Computed values

We ran r2SCAN+rVV10 on CsAg2I2Br [P21/m] and found that its formation energy relative to the convex hull is 7 meV/atom, its cohesive energy of the solid is 2.78 eV per atom, its crystallographic density Dx is 5.32 g/cm3 and its spin-orbit-corrected formation energy per atom is -0.850 eV per atom. We ran r2SCAN+rVV10 on ScTeBr [Pmmn] and found that its formation energy relative to the convex hull is 23 meV/atom, its cohesive energy of the solid is 4.38 eV per atom, its crystallographic density Dx is 4.61 g/cm3 and its spin-orbit-corrected formation energy per atom is -1.640 eV per atom. When Ba6PoO8 [Fm-3m] is calculated with DFT-r2SCAN, the formation energy relative to the convex hull is 7 meV/atom, the cohesive energy of the solid is 4.96 eV per atom, the crystallographic density Dx is 5.97 g/cm3 and the spin-orbit-corrected formation energy per atom is -2.447 eV per atom. When RbBeUS4 [P21/m] is calculated with DFT-r2SCAN, the formation energy relative to the convex hull is 75 meV/atom, the cohesive energy of the solid is 4.58 eV per atom, the crystallographic density Dx is 4.62 g/cm3 and the spin-orbit-corrected formation energy per atom is -1.470 eV per atom.